DFT results

compound; space group; theory; electron occupation of the 2p subshell per nitrogen atom; band center ε_2p − E_VBM of occupied N states [eV]; electron occupation of the 1s subshell per hydrogen atom; band center ε_1s − E_VBM of occupied H states [eV]; electron occupation of the 3p subshell per chlorine atom; band center ε_3p − E_VBM of occupied Cl states [eV]
Sr₆N₃HCl₂; P3̄m1; DFT-r2SCAN; 4.9; -0.32; 1.6; -3.02; 5.8; -4.87